Simulation summary

Within r²SCAN + SOC, Hf5FeCo4 in P4/mmm is found to have an orbital magnetic moment of iron with spins along the a axis of 0.024 Bohr magnetons.

Mn2FeNiN in P4/mmm was studied in r²SCAN + SOC, where its orbital magnetic moment of nickel with spins along the a axis equals 0.061 Bohr magnetons and its orbital magnetic moment of nitrogen with spins along the a axis equals -0.002 Bohr magnetons.

Within r²SCAN + SOC, Heusler Pd2MnGe is found to have an orbital magnetic moment of palladium with spins along the a axis of 0.009 Bohr magnetons and an orbital magnetic moment of manganese with spins along the a axis of 0.010 Bohr magnetons.

Within r²SCAN + SOC, In2CrVO6 in R3, #146 is found to have an orbital magnetic moment of chromium with spins along c of -0.026 Bohr magnetons, an orbital magnetic moment of vanadium with spins along c of -0.025 Bohr magnetons, an orbital magnetic moment of chromium with spins along the a axis of -0.026 Bohr magnetons and an orbital magnetic moment of vanadium with spins along the a axis of -0.035 Bohr magnetons.